DFT results

PdRhCa2 [No. 123] by DFT (r2SCAN) → conventional cell volume (4 atoms) 81.56 Å³
HfZrIn [P4/nmm] by optB88-vdW → conventional cell volume 138.4 Å³, number of formula units Z 2, volume per atom 23.07 Å³